Calculated properties

## hexagonal VNiSn (P6<sub>3</sub>/mmc)
r2SCAN results
conventional cell volume (Z = 2): 91.14 Å³
volume per atom: 15.19 Å³

## BeInAlS4 (I-4)
PBEsol results
cell volume (Z = 2): 286.6 Å³

## TiNb2Mo3N6 (P3m1)
r2SCAN results
volume of the conventional unit cell (Z = 1): 122.7 Å³

## monoclinic HfZrN<sub>2</sub>Se (C2/m)
SOGGA11 results
unit cell volume (20 atoms): 298.9 Å³
volume per atom: 14.95 Å³

## trigonal YHfZr<sub>3</sub>AlN<sub>2</sub> (P3m1)
PBEsol results
unit cell volume (Z = 1): 139.3 Å³

## orthorhombic Sr<sub>2</sub>RhO<sub>2</sub>S<sub>2</sub> (Imm2)
PBE results
unit cell volume: 261.7 Å³
number of formula units Z: 2

## orthorhombic YSc<sub>6</sub>GaN<sub>8</sub> (Pmm2)
MACE-MPA-0 (machine-learned potential) results
volume of the conventional unit cell (Z = 1): 187.9 Å³

## cubic VNi<sub>2</sub>Al (Fm-3m)
MS2 results
unit cell volume: 190.0 Å³
number of atoms in the cell: 16
volume per atom: 11.88 Å³

## Sc4Hf3Zr3Co4 (P-1)
PBEsol results
volume of the unit cell: 261.5 Å³
number of formula units Z: 1

## orthorhombic AuPSn<sub>2</sub>O<sub>6</sub> (Pmm2)
PET-MAD-S 1.6 (machine-learned potential) results
unit cell volume: 134.7 Å³
number of atoms in the cell: 10

## hexagonal Li<sub>2</sub>CdSn (P-6m2)
r2SCAN results
conventional cell volume (Z = 1): 83.97 Å³

## MgTi2Ga (I-4m2)
r2SCAN results
volume of the unit cell: 136.8 Å³
number of formula units Z: 2
volume per atom: 17.10 Å³

## delta-NaAsSe<sub>2</sub>
RPBE results
unit cell volume (Z = 16): 2005 Å³
volume per atom: 31.33 Å³

## rhombohedral InB<sub>3</sub>N<sub>4</sub> (R3m)
SCAN+rVV10 results
cell volume (hexagonal axes, Z = 3): 190.3 Å³

## cubic AsSe (Fm-3m)
optB88-vdW results
cell volume: 178.0 Å³
number of atoms in the cell: 8

## LiTl4F5 (I4/m)
r²SCAN+rVV10 results
cell volume V: 347.5 Å³
number of formula units Z: 2
volume per atom: 17.38 Å³